Simulation summary

TaZr2C3 (No. 62) by r2SCAN meta-GGA → states at Fermi level with spin-orbit coupling 0.23 per eV per atom, cohesive energy with spin-orbit coupling 7.84 eV/atom
SrLaScO4 (Cmc21) by r2SCAN meta-GGA → powder d 0.93 pm/V, largest d with pump and harmonic polarised alike 1.54 pm/V, Miller ratio 0.028 pm/V
ordered Cs0.5Rb0.5AlBr4 (No. 148) by r2SCAN+rVV10 → quadrupole coupling size (Rb) 0.773 MHz, highest NQR line (Rb) 0.387 MHz, field gradient Vzz (Al) -0.25 ×10²¹ V/m², field gradient's asymmetry (Al) 0.00, quadrupole coupling size (Al) 0.883 MHz, highest NQR line (Al) 0.265 MHz
LuLiCs2As2 (No. 72) by HSE06 hybrid DFT → theoretical band gap 1.82 eV
film of MgPdF6(01-12) [R-3] on tellurium trioxide (01-12) [R-3c] by r2SCAN+rVV10 → work of separation 2.28 J/m², shortest distance across 1.92 Å, interface dipole -0.283 eV
InLa5S8 (No. 82) by r2SCAN meta-GGA (remark: signs depend on the cell's orientation) → piezoelectric strain coefficient (d14) -20.3 pC/N, piezoelectric strain coefficient (d15) -19.5 pC/N, piezoelectric strain coefficient (d31) 1.7 pC/N, piezoelectric strain coefficient (d36) -23.1 pC/N
zinc/zinc oxide (000-1) by r2SCAN with HSE06 band edges (remark: this method failed its lab check) → electron barrier 0.04 eV, hole barrier 2.46 eV
CuYCaTeSe2 (No. 63), Mg_Cu center, at the allowed chemical potentials that minimize its formation energy by r2SCAN+rVV10 with HSE06 band edges → formation energy with Fermi level at valence band top (charge +1) 0.41 eV, formation energy with Fermi level at valence band top (charge 0) 1.83 eV
Ca2PdSn3 (Cm) by r2SCAN meta-GGA → field gradient Vzz (Pd) -2.04 ×10²¹ V/m², field gradient's asymmetry (Pd) 0.29, quadrupole coupling size (Pd) 32.5 MHz, highest NQR line (Pd) 9.61 MHz
Ta4FeNiO12 (No. 65) by r2SCAN+U → Curie Weiss temperature -9.8 K
ZrMgNa2Te4 (No. 10) by r2SCAN+rVV10 → electron density of states mass 0.82 m_e, effective density of conduction states at 300 K 1.9e+19 per cm³, distance to the next conduction band 0.96 eV, hole mass 0.47 m_e, hole density of states mass 1.2 m_e, effective density of valence states at 300 K 3.5e+19 per cm³
BiAcSe (No. 139) by r2SCAN+rVV10 → theoretical band gap 0.00 eV
SnFeSe2O6 (No. 1) by r2SCAN+U+rVV10 → largest atomic moment 3.92 μB, magnetisation 0.00 T, lead of parallel spins over the best other order -133 meV per magnetic atom
Cd4Ag3RbF12 (No. 204) by r2SCAN meta-GGA → energy above hull 30 meV/atom, cohesive energy 3.33 eV/atom, density 5.84 g/cm³
Ba3Sb2 (P-3m1) by r2SCAN+rVV10 → shear modulus 13.6 GPa, Young's modulus 35.3 GPa, Poisson ratio 0.30, density 4.95 g/cm³, hydrostatic bulk modulus 28.6 GPa, universal anisotropy index 0.37
film of nickel germanide (001) [Pnma] on boron nitride (0001) [P63/mmc] by r2SCAN+rVV10 (remark: this method failed a lab check: work of separation) → work of separation 0.35 J/m²
α-quartz SiO2, S_O–Mg_Si pair by HSE06 hybrid DFT (remark: the host may rearrange around Mg_Si(0)) → binding energy (positive if they attract) (Mg_Si(0) + S_O(0) → Mg_Si–S_O(0)) 4.00 eV
RuSrO3 (No. 12), evaluated at temperature T = 300 K by r2SCAN meta-GGA → frequency below which heat is carried (50%) 79 cm-1, frequency below which heat is carried (90%) 216 cm-1
TaBa3P4 (No. 62) by r2SCAN+rVV10 → mean Bader charge (Ba) 1.33 e, mean Bader charge (Ta) 1.43 e, mean Bader charge (P) -1.36 e
CsNa3Sr4Cl12 (Im-3) by r2SCAN+rVV10 → nearest neighbours (Na–Cl) 2.73 Å, nearest neighbours (Sr–Cl) 2.86 Å, nearest neighbours (Cs–Cl) 3.79 Å
SnGe2O6 (No. 136), temperature: 300 by Boltzmann equation in the hybrid HSE06 → mean lattice thermal conductivity in HSE06 at 300 K 24.7 W/(m K), lattice thermal conductivity in its worst direction at 300 K by the Boltzmann equation in HSE06 22.75 W/(m K), ratio of the best direction's lattice thermal conductivity to the worst's at 300 K by the Boltzmann equation in HSE06 1.26, mean width of the phonons, as a share of their frequency, at 300 K by the Boltzmann equation in HSE06 1.01 %, share of the lattice thermal conductivity that is tunnelling between modes at 300 K by the Boltzmann equation in HSE06 2.02 %
LiP2 (No. 14) by r2SCAN meta-GGA → theoretical band gap 1.34 eV
IrCaGe3 (No. 107) by r2SCAN meta-GGA → electrons per atom (filled shells, Ir 5d) 8.2, band centre from the Fermi level (filled shells, Ir 5d) -3.22 eV, electrons per atom (filled shells, Ge 4s) 1.5, band centre from the Fermi level (filled shells, Ge 4s) -8.56 eV, electrons per atom (filled shells, Ge 4p) 2.8, band centre from the Fermi level (filled shells, Ge 4p) -3.56 eV
Rb3ZnCl5 (I4/mcm) by r2SCAN+rVV10 shifted to the HSE06 gap → onset of direct absorption at 1 per μm 5.87 eV, theoretical onset above band gap 0.11 eV, onset of direct absorption at 10 per μm 6.94 eV, direct absorption at 589 nm 0.00 per μm, efficiency of an ideal solar cell 0.5 μm thick by direct absorption 0.0 %